Computed values

| compound | space group | method | maximum speed of sound in any direction [km s⁻¹] |
|---|---|---|---|
| Mg2VN3 | Cmc21 | r2SCAN | 8.79 |